DFT results

Rb2V2CrO7 (P-421m) by PBE+U -> unit cell volume (24 atoms) 469.0 Å³
In8P3As5 (R3m) by PBEsol -> unit cell volume (hexagonal axes) 1304 Å³, number of atoms in the cell 48
MgSiPAs (I2_12_12_1, no. 24) by r2SCAN -> cell volume V (Z = 4) 353.1 Å³
C15 ZrFe2 (Fd-3m) by vdW-DF3-opt2 -> cell volume 337.7 Å³, number of formula units Z 8
CaPd4In2Sn (R-3m, no. 166) by PET-OMat-S (machine-learned potential) -> unit cell volume (hexagonal axes, Z = 3) 457.3 Å³, volume per atom 19.06 Å³
PbB2HfS6 (R-3) by MS-B86bl -> unit cell volume (hexagonal axes, Z = 3) 674.0 Å³
LaYSe3 (P3m1, no. 156) by PBEsol -> unit cell volume 136.4 Å³, number of atoms in the cell 5
Cs4AuAgAs2 (C2/m, no. 12) by AM05 -> volume of the conventional unit cell 582.8 Å³, number of formula units Z 2